Simulation summary

Compound; Space group; Theory; Remark; Result
Ca2Ga7Al; P-4m2; r²SCAN; -; "unit cell volume 198.2 Å³; number of formula units Z 1; volume per atom 19.82 Å³"
Ta5SnSi2; Fmmm; r²SCAN; -; cell volume (Z = 8) 1075 Å³
Ge2SeS; Pmc21; GGA-PBEsol; -; "volume of the conventional unit cell 165.4 Å³; number of formula units Z 2; volume per atom 20.67 Å³"
LaSc3As4; Pm-3m; DFT-LDA; -; cell volume (Z = 1) 173.6 Å³
Th2AsPo5; Amm2; r²SCAN+rVV10; -; "cell volume V 526.1 Å³; number of formula units Z 2"
MgCdSeTe; I212121; PET-OMAD-S (machine-learned potential); -; "volume of the unit cell 485.1 Å³; number of formula units Z 4"
CaZrO3; Cmcm; optB88-vdW; -; "unit-cell volume 256.1 Å³; number of atoms in the cell 20; volume per atom 12.80 Å³"
Cu2NiO4; Imma; CHGNet 0.3.0 (machine-learned potential); doubtful: it relaxed to a cell whose proportions differ from the given one's by over 8%; "volume of the conventional unit cell 283.6 Å³; number of atoms in the cell 28"